First-principles data

We ran r2SCAN meta-GGA on the MnRh₄(110) surface (space group I4/m) and found that its surface formation energy is 2.51 J/m².
We ran r2SCAN meta-GGA on the Hf₄Ni₃Pd₉(101̄1) surface (space group P6̄m2) (non-spin-polarized) and found that its surface formation energy is 2.06 J/m².
When the VW₂Mo₂(110) surface (space group C2/m) is calculated with r2SCAN meta-GGA, the surface formation energy is 3.49 J/m².
When the AcWN₃(112̄0) surface (space group R3c) is calculated with r2SCAN+rVV10, the surface formation energy is 1.61 J/m².
When the MnPt₈(110) surface (space group I4/mmm) (outermost layer 3 Pt, subsurface MnPt₂) is calculated with r2SCAN meta-GGA, the surface formation energy is 1.98 J/m².
We ran r2SCAN meta-GGA on the (001) surface of LuMo(PO4)3 (space group P21/c) and found that its surface formation energy is 0.55 J/m².
We ran r2SCAN meta-GGA on the (10-1) surface of Bi3In5S12 (space group C2/m) (ending in S over S and In) and found that its surface formation energy is 0.39 J/m².
We ran r2SCAN meta-GGA on the Pt₂SiS₂(110) surface (space group Pbcn) and found that its surface formation energy is 0.66 J/m².
When the SrCa₂Pd₂(100) surface (space group P4/mbm) (slab thickness = 11.8 Å) is calculated with DFT (PBEsol), the surface formation energy is 0.73 J/m².
When the Sc₄AlN₃(101̄0) surface (space group P6₃/mmc) is calculated with r2SCAN meta-GGA, the surface formation energy is 1.44 J/m².
When the SrCa₂Ir(001) surface (space group Cmcm) (slab thickness = 18.4 Å) is calculated with PET-MAD-S 1.6 (machine-learned potential), the surface formation energy is 0.53 J/m².
When the (100) surface of Ca3Zn3Ga8 (space group Immm) is calculated with r2SCAN meta-GGA, the surface formation energy is 0.87 J/m².
When the CoRu₃(101̄1) surface (space group P6₃/mmc) is calculated with r2SCAN meta-GGA, the surface formation energy is 2.97 J/m².
When the K₆CdO₄(101̄0) surface (space group P6₃mc) (outermost layer K, subsurface 2 K) is calculated with r2SCAN meta-GGA, the surface formation energy is 0.30 J/m².
When the (100) surface of Ba2Ge (space group Pnma) (ending in Ba over Ba and 2 Ge) is calculated with r2SCAN meta-GGA (remark: The ionisation energy lies outside the usual range, so it may be wrong), the surface formation energy is 0.51 J/m².
When the (112) surface of ZnSnSb2 (space group I-42d) is calculated with r2SCAN+rVV10 (remark: may be polar), the surface formation energy is 0.68 J/m².
We ran r2SCAN meta-GGA on the α-uranium trioxide(101̄0) surface (space group P3̄m1) and found that its surface formation energy is 0.42 J/m².
We ran r2SCAN+rVV10 on the ThZn₂(101̄2) surface (space group P6/mmm) and found that its surface formation energy is 1.49 J/m².
When the LiTl(110) surface (space group Pm3̄m) (slab thickness = 12.1 Å) is calculated with mBEEF (remark: doubtful: it includes the strain energy of another functional's geometry), the surface formation energy is 0.47 J/m².
We ran r2SCAN+rVV10 on the (110) surface of TiSn6O8 (space group F-43m) and found that its surface formation energy is 0.46 J/m².
When the Ba₈IrPt₂Au(010) surface (space group Cmmm) (outermost layer Ba, subsurface Ba and Ba₄IrPt₂Au) is calculated with r2SCAN meta-GGA, the surface formation energy is 0.43 J/m².
When the Cu₂SCl(010) surface (space group Pmn2₁) is calculated with r2SCAN meta-GGA, the surface formation energy is 0.19 J/m².
When the Cu₂Be₁₃Te₁₄(100) surface (space group Pm) is calculated with r2SCAN meta-GGA (remark: may be polar), the surface formation energy is 0.42 J/m².
When the BiCd₂Cl₇(102) surface (space group P2₁) is calculated with r2SCAN+rVV10, the surface formation energy is 0.16 J/m².